1. Ho2VO4(PO4) [I-4m2]: r2SCAN meta-GGA volume of the unit cell 298.8 Å³, number of atoms in the cell 24, volume per atom 12.45 Å³